Calculated properties

[r²SCAN+rVV10] monoclinic Ag₃IrI₂Cl₆ (C2/m): chlorine 3p occupation number per atom = 5.4, centre of gravity of the occupied Cl 3p states with respect to the Fermi energy = -3.24 eV